Formula	Space group	System	Method	Result
tetragonal MoW₃	#123	-	PBEsol	entropy at 298.15 K 126.56 J/(mol K)
tetragonal NbSiTe	#129	-	r²SCAN+rVV10	energy above hull 28 meV/atom; cohesive energy 5.26 eV/atom; states at Fermi level 0.43 per eV per atom; unenhanced Sommerfeld coefficient 3.03 mJ/(mol K²); density 6.55 g/cm³; formation energy with spin-orbit coupling -0.560 eV/atom
Sc8Zn	I4/mmm	-	r2SCAN	energy above hull 124 meV/atom; cohesive energy 3.72 eV/atom; states at Fermi level 1.13 per eV per atom; unenhanced Sommerfeld coefficient 24.03 mJ/(mol K²); density 3.32 g/cm³
triclinic Al₂Si₄O₁₂	#2	-	r²SCAN+rVV10	isochoric heat capacity (50 K) 22 J/(mol K); isochoric heat capacity (100 K) 79 J/(mol K); isochoric heat capacity (200 K) 193 J/(mol K); isochoric heat capacity (298 K) 270 J/(mol K); isochoric heat capacity (600 K) 380 J/(mol K); isochoric heat capacity (1000 K) 421 J/(mol K)
tetragonal SnPt₇P₂	#139	-	r2SCAN	energy above hull 67 meV/atom; cohesive energy 5.36 eV/atom; states at Fermi level 0.22 per eV per atom; unenhanced Sommerfeld coefficient 5.3 mJ/(mol K²); density 16.25 g/cm³; formation energy with spin-orbit coupling -0.340 eV/atom
Mg2NiGaO6	R3	-1% biaxial strain in the (0001) plane	PBEsol+DMFT	electronic heat capacity coefficient γ 10.77 mJ/(mol K²)
hexagonal GaCoTa	#189	-	r2SCAN	energy above hull 54 meV/atom; cohesive energy 5.47 eV/atom; states at Fermi level 0.07 per eV per atom; unenhanced Sommerfeld coefficient 0.51 mJ/(mol K²); density 12.25 g/cm³; formation energy with spin-orbit coupling -0.301 eV/atom
monoclinic NiPS	#14	(1 0 0) face, t_film = 11.0 Å	PBEsol+DMFT	electronic heat capacity coefficient γ 6.978 mJ/(mol K²)
TiOsTe	F-43m	-	PET-OMAD-S (machine-learned potential)	lowest optical phonon at the zone centre (negative if imaginary) 170.4 cm⁻¹; mean linear thermal expansion coefficient at 300 K 3.355 10⁻⁶/K; mean Grüneisen parameter at 300 K 0.827; heat capacity at constant pressure at 300 K 70.89 J/(mol K); entropy at 298.15 K 103.56 J/(mol K)
BaAg4Au8	I4/mmm	-	r2SCAN	energy above hull 58 meV/atom; cohesive energy 3.35 eV/atom; states at Fermi level 0.20 per eV per atom; unenhanced Sommerfeld coefficient 6.1 mJ/(mol K²); density 13.92 g/cm³; formation energy with spin-orbit coupling -0.192 eV/atom
tetragonal Pd₂Mg₄Ca	#136	-	r2SCAN	energy above hull 29 meV/atom; cohesive energy 2.92 eV/atom; states at Fermi level 0.43 per eV per atom; unenhanced Sommerfeld coefficient 7.07 mJ/(mol K²); density 3.95 g/cm³
orthorhombic Co₃Si	#63	(0 0 1) face, t_film = 5.5 Å	PBEsol+DMFT	electronic heat capacity coefficient γ 78.84 mJ/(mol K²)
orthorhombic CoFeZr₆	#38	-	r2SCAN	energy above hull 52 meV/atom; cohesive energy 5.51 eV/atom; states at Fermi level 0.84 per eV per atom; unenhanced Sommerfeld coefficient 15.84 mJ/(mol K²); density 6.86 g/cm³
cubic FeSr₂AsO₆	#225	-	r²SCAN+U	isochoric heat capacity (50 K) 29 J/(mol K); isochoric heat capacity (100 K) 87 J/(mol K); isochoric heat capacity (200 K) 162 J/(mol K); isochoric heat capacity (298 K) 198 J/(mol K); isochoric heat capacity (600 K) 234 J/(mol K); isochoric heat capacity (1000 K) 244 J/(mol K)
tetragonal Ni₄Pd₃Pt	#139	-	PBEsol+DMFT	electronic heat capacity coefficient γ 93.44 mJ/(mol K²)
rhombohedral InPd₃Mg₃	#166	-	r2SCAN	energy above hull 32 meV/atom; cohesive energy 3.45 eV/atom; states at Fermi level 0.39 per eV per atom; unenhanced Sommerfeld coefficient 6.44 mJ/(mol K²); density 6.63 g/cm³
cubic BiRu₆La₁₂	#204	-	r2SCAN	energy above hull 92 meV/atom; cohesive energy 4.92 eV/atom; states at Fermi level 1.03 per eV per atom; unenhanced Sommerfeld coefficient 46.2 mJ/(mol K²); density 7.43 g/cm³; formation energy with spin-orbit coupling -0.328 eV/atom
orthorhombic CoYGe₂	#63	-	r2SCAN	heat capacity at constant pressure at 300 K 96.4 J/(mol K); specific heat at 300 K 0.329 J/(g K); electrons part of heat capacity 1.2 J/(mol K)
tetragonal CuIr₄La₂Ge₃	#115	-	r2SCAN	energy above hull 19 meV/atom; cohesive energy 5.95 eV/atom; states at Fermi level 0.50 per eV per atom; unenhanced Sommerfeld coefficient 11.7 mJ/(mol K²); density 11.97 g/cm³; formation energy with spin-orbit coupling -0.750 eV/atom
monoclinic ZrPuRb₂Se₄	#10	-	r²SCAN+rVV10	energy above hull 28 meV/atom; cohesive energy 4.44 eV/atom; unenhanced Sommerfeld coefficient 8.16 mJ/(mol K²); density 5.83 g/cm³; formation energy with spin-orbit coupling -1.661 eV/atom
Rh5Ni2	I4/mmm	at 2 GPa	PBEsol+DMFT	electronic heat capacity coefficient γ 38.066 mJ/(mol K²)
orthorhombic GaZnAuZr	#47	-	r2SCAN	energy above hull 66 meV/atom; cohesive energy 3.83 eV/atom; states at Fermi level 0.44 per eV per atom; unenhanced Sommerfeld coefficient 4.12 mJ/(mol K²); density 10.17 g/cm³; formation energy with spin-orbit coupling -0.486 eV/atom
Ag6PbF12	R-3	-	r2SCAN	energy above hull 20 meV/atom; cohesive energy 3.09 eV/atom; states at Fermi level 0.42 per eV per atom; unenhanced Sommerfeld coefficient 19.0 mJ/(mol K²); density 6.16 g/cm³; formation energy with spin-orbit coupling -1.461 eV/atom
Nb2Co7	C2/m	(001) surface, 11.7 Å film	PBEsol+DMFT	electronic heat capacity coefficient γ 87.381 mJ/(mol K²)
tetragonal Rh₃Zr₂Ca	#123	-	r2SCAN	energy above hull 1 meV/atom; cohesive energy 5.74 eV/atom; states at Fermi level 0.52 per eV per atom; unenhanced Sommerfeld coefficient 7.26 mJ/(mol K²); density 7.84 g/cm³
cubic InPtTa₆	#200	-	r2SCAN	energy above hull 82 meV/atom; cohesive energy 7.15 eV/atom; states at Fermi level 1.32 per eV per atom; unenhanced Sommerfeld coefficient 24.88 mJ/(mol K²); density 16.22 g/cm³; formation energy with spin-orbit coupling -0.193 eV/atom
tetragonal CoFeSrSi₂	#119	-	r2SCAN	energy above hull 108 meV/atom; cohesive energy 4.45 eV/atom; states at Fermi level 0.41 per eV per atom; unenhanced Sommerfeld coefficient 4.85 mJ/(mol K²); density 5.05 g/cm³
Cu3O2F2	P21/c	-	r2SCAN	isochoric heat capacity (50 K) 26.6 J/(mol K); isochoric heat capacity (100 K) 69.3 J/(mol K); isochoric heat capacity (200 K) 120.4 J/(mol K); isochoric heat capacity (298 K) 143.5 J/(mol K); isochoric heat capacity (600 K) 165.2 J/(mol K); isochoric heat capacity (1000 K) 171.5 J/(mol K)
Mo2VS4Se2	P3m1	-	PBEsol+DMFT	electronic heat capacity coefficient γ 13.581 mJ/(mol K²)
tetragonal In₂Rh	#140	(1 0 1) face, t_film = 6.4 Å	PBEsol+DMFT	electronic heat capacity coefficient γ 6.249 mJ/(mol K²)
tetragonal InMoHf₂	#123	-	PBEsol+DMFT at 600 K with a fixed double counting	magnetic ions' share of the states at the poorer edge of the gap by DMFT, taken as 0 if there is no gap or a wide band sets it 0.00 %; electronic heat capacity coefficient by DMFT 5.56 mJ/(mol K²)
MnSc2SnO6	R3	-	r²SCAN+U	isochoric heat capacity (50 K) 20 J/(mol K); isochoric heat capacity (100 K) 70 J/(mol K); isochoric heat capacity (200 K) 152 J/(mol K); isochoric heat capacity (298 K) 193 J/(mol K); isochoric heat capacity (600 K) 233 J/(mol K); isochoric heat capacity (1000 K) 243 J/(mol K)